Simulation summary

formula  symmetry  method  result
CrMnRhGa  F-43m  r2SCAN + spin-orbit coupling  orbital moments (spins along a, Cr) -0.007 μB; orbital moments (spins along a, Mn) 0.011 μB; orbital moments (spins along a, Rh) 0.013 μB
cubic CaGeO3 perovskite  -  SCAN  mean electron mass 0.22 m_e